formula & symmetry & functional & remark & result \\
\hline
RbAgUS3 & Cmcm, no. 63 & r²SCAN+rVV10 & - & distance between the nearest silver and sulfur atoms 2.47 angstrom; distance between the nearest uranium and sulfur atoms 2.75 angstrom; distance between the nearest rubidium and sulfur atoms 3.32 angstrom \\
In0.0625Al0.875Ga0.0625As/In0.3125Ga0.6875As0.125P0.8125Sb0.0625 heterostructure, (110) orientation, at the in-plane lattice constant of GaAs & - & HSE06+SOC & - & barrier height for electrons going from In0.0625Al0.875Ga0.0625As to In0.3125Ga0.6875As0.125P0.8125Sb0.0625 -0.049 eV; barrier height for holes going from In0.0625Al0.875Ga0.0625As to In0.3125Ga0.6875As0.125P0.8125Sb0.0625 -0.234 eV; calculated band gap E_g of In0.0625Al0.875Ga0.0625As 1.888 eV; calculated band gap E_g of In0.3125Ga0.6875As0.125P0.8125Sb0.0625 1.606 eV \\
V3Ir & Fm-3m, no. 225 & HSE06 & doubtful: it includes the strain energy of another functional's geometry & E_f -0.55 eV per atom \\
Ni2AuSe4 & P-1, no. 2 & r²SCAN & metallic, and in good metals electrons carry most of the heat & ratio of bulk modulus to shear modulus 3.00; longitudinal sound velocity 2.59 km/s; transverse speed of sound 1.25 km/s; mean sound speed 1.40 km/s; Debye temperature 149 K; κ_min 0.36 W/mK \\
K7LiSi8 & Pa-3 & r²SCAN & - & average partial charge on potassium by Bader partitioning 0.76 e; average partial charge on lithium by Bader partitioning 0.86 e; average partial charge on silicon by Bader partitioning -0.78 e \\
HfIrSb & P-42m & r²SCAN & - & D_calc 12.76 g/cc; mean distance to the closest neighbouring atom 2.735 angstrom; lattice parameter a 6.413 angstrom; c-axis length 6.234 angstrom \\
RuIrGe2 & Pmc21, no. 26 & r²SCAN & - & total DOS at the Fermi energy calculated with SOC 0.31 per eV per atom \\
Nb4N5 contact to Ga2AsSb(001) & - & r²SCAN with HSE06 band edges & this method failed its lab check & electron Schottky barrier 0.19 eV; hole Schottky barrier 0.22 eV \\
SrGe2Se3 & P-3m1, no. 164 & PET-OMat-S (machine-learned potential) & - & polycrystalline shear modulus in the Voigt-Reuss-Hill approximation 31.36 GPa; VRH Young's modulus 77.87 GPa; elastic constant C11 88.57 GPa; elastic constant C12 24.17 GPa; elastic constant C13 36.88 GPa; elastic constant C33 79.12 GPa \\
SrVO2 & C2/m, no. 12 & vdW-DF-C09 & - & E_f -2.47 eV per atom \\
CsNpVCl6 & P312, no. 149 & r²SCAN+U & - & magnitude of the V quadrupole coupling constant 0.461 MHz; highest nuclear quadrupole resonance frequency of vanadium 0.099 MHz; V_zz at the Cl nucleus -5.16 ×10²¹ V/m²; electric field gradient asymmetry η at the chlorine nucleus 0.91; magnitude of the Cl quadrupole coupling constant 10.2 MHz; highest nuclear quadrupole resonance frequency of chlorine 5.76 MHz \\
BaCa2GeBr8 & P2/m & r²SCAN+rVV10 & - & VBM-referenced center of mass of the occupied Br 4p partial DOS -1.81 eV \\